{"formula": "TcOCl2", "sg": "Immm", "xc": "r2SCAN+rVV10", "quadrupole coupling size (Cl) [MHz]": 32.5, "highest NQR line (Cl) [MHz]": 16.3}
{"formula": "MoAlBa2O6", "sg": "I4/mmm", "xc": "r2SCAN+U", "quadrupole coupling size (Al) [MHz]": 4.66, "highest NQR line (Al) [MHz]": 1.40, "field gradient Vzz (Mo) [×10²¹ V/m²]": 4.46, "field gradient's asymmetry (Mo)": 0.00, "quadrupole coupling size (Mo) [MHz]": 2.37, "highest NQR line (Mo) [MHz]": 0.712}
{"formula": "C5H7NO5S", "sg": "P21/c", "xc": "r2SCAN+rVV10", "quadrupole coupling size (S) [MHz]": 8.06, "highest NQR line (S) [MHz]": 4.16}
{"formula": "CaLaMg", "sg": "P4/nmm", "xc": "DFT (r2SCAN)", "quadrupole coupling size (La) [MHz]": 12.6, "highest NQR line (La) [MHz]": 2.70, "field gradient Vzz (Mg) [×10²¹ V/m²]": -0.06, "field gradient's asymmetry (Mg)": 0.00}
{"formula": "CaMg2Ga4", "sg": "C2/c", "xc": "DFT (r2SCAN)", "quadrupole coupling size (Mg) [MHz]": 6.69, "highest NQR line (Mg) [MHz]": 2.00}
{"formula": "Pd7SrSb2P2", "sg": "C2/m", "xc": "DFT (r2SCAN)", "quadrupole coupling size (Sb) [MHz]": 136, "highest NQR line (Sb) [MHz]": 37.8, "field gradient Vzz (P) [×10²¹ V/m²]": -1.84, "field gradient's asymmetry (P)": 0.02}
{"formula": "Pd3NiCa2", "sg": "R-3m", "xc": "DFT (r2SCAN)", "quadrupole coupling size (Ni) [MHz]": 4.10, "highest NQR line (Ni) [MHz]": 2.05, "field gradient Vzz (Pd) [×10²¹ V/m²]": -11.5, "field gradient's asymmetry (Pd)": 0.46, "quadrupole coupling size (Pd) [MHz]": 184, "highest NQR line (Pd) [MHz]": 53.0}
{"formula": "Sr2Au6Ge3", "sg": "P-62m", "xc": "DFT (r2SCAN)", "quadrupole coupling size (Ge) [MHz]": 7.23, "highest NQR line (Ge) [MHz]": 1.19}
{"formula": "SnAlBa", "sg": "P-6m2", "xc": "DFT (r2SCAN)", "quadrupole coupling size (Al) [MHz]": 0.646, "highest NQR line (Al) [MHz]": 0.194, "field gradient Vzz (Sn) [×10²¹ V/m²]": -4.67, "field gradient's asymmetry (Sn)": 0.00}
{"formula": "Pd9Ta2Zr", "sg": "I4/mmm", "xc": "DFT (r2SCAN)", "quadrupole coupling size (Ta) [MHz]": 692, "highest NQR line (Ta) [MHz]": 148}
{"formula": "Hf2IrB2", "sg": "P4/mbm", "xc": "DFT (r2SCAN)", "quadrupole coupling size (B) [MHz]": 0.394, "highest NQR line (B) [MHz]": 0.215}
{"formula": "Sn4Zn3Ba2Ge", "sg": "P-4m2", "xc": "DFT (r2SCAN)", "quadrupole coupling size (Ge) [MHz]": 45.2, "highest NQR line (Ge) [MHz]": 7.53}
{"formula": "MgSb2F8", "sg": "C2/m", "xc": "r2SCAN+rVV10", "quadrupole coupling size (Sb) [MHz]": 332, "highest NQR line (Sb) [MHz]": 91.1}
{"formula": "MoO(AsO4)", "sg": "P4/n", "xc": "r2SCAN+U+rVV10", "quadrupole coupling size (As) [MHz]": 14.1, "highest NQR line (As) [MHz]": 7.04}
{"formula": "GaZnON", "sg": "Pca2_1", "xc": "DFT (r2SCAN)", "quadrupole coupling size (Ga) [MHz]": 27.5, "highest NQR line (Ga) [MHz]": 13.8, "field gradient Vzz (O) [×10²¹ V/m²]": 1.71, "field gradient's asymmetry (O)": 0.20, "quadrupole coupling size (O) [MHz]": 1.06, "highest NQR line (O) [MHz]": 0.315}
{"formula": "CaNaSb", "sg": "P-62m", "xc": "r2SCAN+rVV10", "quadrupole coupling size (Ca) [MHz]": 1.73, "highest NQR line (Ca) [MHz]": 0.370}
{"formula": "InScO3", "sg": "P6_3/mmc", "xc": "DFT (r2SCAN)", "quadrupole coupling size (In) [MHz]": 194, "highest NQR line (In) [MHz]": 32.3}
{"formula": "Ga2Pd8B", "sg": "C2/m", "xc": "DFT (r2SCAN)", "quadrupole coupling size (B) [MHz]": 1.22, "highest NQR line (B) [MHz]": 0.631}
{"formula": "TcBa2F8", "sg": "C2/m", "xc": "DFT (r2SCAN)", "quadrupole coupling size (Tc) [MHz]": 21.4, "highest NQR line (Tc) [MHz]": 3.55}
{"formula": "TiGaBa2Te5", "sg": "Cmc2_1", "xc": "r2SCAN+rVV10", "quadrupole coupling size (Ti) [MHz]": 35.6, "highest NQR line (Ti) [MHz]": 7.59}
{"formula": "AuCsI2Br2", "sg": "P2_1/c", "xc": "r2SCAN+rVV10", "quadrupole coupling size (I) [MHz]": 1420, "highest NQR line (I) [MHz]": 424, "field gradient Vzz (Br) [×10²¹ V/m²]": 57.7, "field gradient's asymmetry (Br)": 0.12, "quadrupole coupling size (Br) [MHz]": 431, "highest NQR line (Br) [MHz]": 216}
{"formula": "C14H30CuN8O2S2", "sg": "P-1", "xc": "r2SCAN+rVV10", "quadrupole coupling size (O) [MHz]": 9.76, "highest NQR line (O) [MHz]": 2.59, "field gradient Vzz (S) [×10²¹ V/m²]": 21.8, "field gradient's asymmetry (S)": 0.12, "quadrupole coupling size (S) [MHz]": 36.6, "highest NQR line (S) [MHz]": 18.3}
{"formula": "Ca2NiFeO6", "sg": "C2/m", "xc": "r2SCAN+U", "quadrupole coupling size (Ni) [MHz]": 1.62, "highest NQR line (Ni) [MHz]": 0.826, "field gradient Vzz (Fe) [×10²¹ V/m²]": 0.13, "field gradient's asymmetry (Fe)": 0.46}
{"formula": "Ga2Ni6Dy3", "sg": "Im-3m", "xc": "DFT (r2SCAN)", "quadrupole coupling size (Ga) [MHz]": 19.3, "highest NQR line (Ga) [MHz]": 9.67}